First-principles data

When a bilayer with In2Se3-oct on top of MoSe<sub>2</sub> is calculated with r²SCAN+rVV10, the binding energy is 15.4 meV/Å², the spacing is 3.46 Å and the interface dipole is 0.176 eV.

We ran r²SCAN+rVV10 on C<sub>24</sub>H<sub>32</sub>CuN<sub>8</sub>O<sub>4</sub>S<sub>2</sub> [#2] and found that its elastic constant (C45) is 0.2 GPa, its elastic constant (C46) is 0.5 GPa and its elastic constant (C56) is 2.1 GPa.

We ran r²SCAN+rVV10 on bilayer Re<sub>3</sub>Se<sub>4</sub>Cl (remark: this method failed a lab check: normal stiffness) and found that its normal stiffness is 50.0 GPa/nm.

We ran r²SCAN+rVV10 on Tl2Ce2US6 [C2/m] and found that its mean electron mass is 39.00 electron masses.

When TaVRu<sub>2</sub> [#123] (on the lattice of ZrVRu2) is calculated with HSE06, the net moment is 0.5 μB per atom.

When Pb3SSeTe [P3m1, no. 156] is calculated with r²SCAN, the energy of formation is -0.6 eV per atom.

When RhPtAl2 [P4/mmm] is calculated with r²SCAN, the mean Bader charge (Rh) is -1.99 e, the mean Bader charge (Pt) is -2.23 e and the mean Bader charge (Al) is 2.11 e.

We ran r²SCAN on La<sub>4</sub>W<sub>3</sub>N<sub>10</sub> [#139] and found that its energy of formation is -1.2 eV per atom.

When holes in BaZr(AsO<sub>4</sub>)<sub>2</sub> [#12] is calculated with r²SCAN + SOC, the highest power factor over relaxation time (300 K) is 13 ×10¹⁰ W/(m K² s), the highest power factor over relaxation time (600 K) is 23 ×10¹⁰ W/(m K² s) and the highest power factor over relaxation time (900 K) is 27 ×10¹⁰ W/(m K² s).

When LiBa4Pu3O12 [C2/m] is calculated with r²SCAN, the hole mass (at 5° from a) is 1.5 m_e, the hole mass (at 5° from the normal to the ab plane) is 6.2 m_e and the hole mass (along b) is 8.3 m_e.

When Sr4SeS3 [Cmmm] is calculated with PET-OMat-S (machine-learned potential), the volume is 29 Å³ per atom.

We ran HSE06 on Na<sub>5</sub>WO<sub>6</sub> [#12] and found that its calculated least direct gap is 0.36 eV.